formula	symmetry	method	remark	density of states within about 0.2 eV of the Fermi level [states/eV per atom]
L12 YIn₃	-	GGA-PBE	doubtful	0.465
IrAl3	P63/mmc	optB88-vdW	-	0.233